With HSE06, we obtain for a C-for-N substitution (C_N) in monoclinic Zr3O3N2 [Cm] (2a position with (x, y, z) = (0.09, 0, 0.18)) (remark: further charges may be stable) a transition level (+3/-1) above Ev of 1.68 eV and a transition level (+3/-1) below Ec of 2.20 eV.
With HSE06, we obtain for Al on Zr's site in ZrF4 [P21/c] an acceptor level (0/-1) above Ev of 2.32 eV and an acceptor level (0/-1) below Ec of 5.52 eV.
With r²SCAN with HSE06 band edges, we obtain for Ce on Mg's site in inverse spinel MgGa2O4 [Imma] (remark: further charges may be stable) a double donor level (+2/+1) above Ev of 3.32 eV and a double donor level (+2/+1) below Ec of 1.23 eV.
With r2SCAN, we obtain for a Lu-for-La substitution (Lu_La) in glassy La40O60 (at.%) (site-averaged) (remark: the same calculation in HSE06 failed its lab check; a learned potential made the glass) a donor level (+1/0) above Ev of 0.05 eV and an acceptor level (0/-1) above Ev of 3.41 eV.